Simulation summary

intermetallic Y2Fe2Al (P4/mbm) | DFT-r2SCAN | electronic DOS at the Fermi energy 0.63 per eV per atom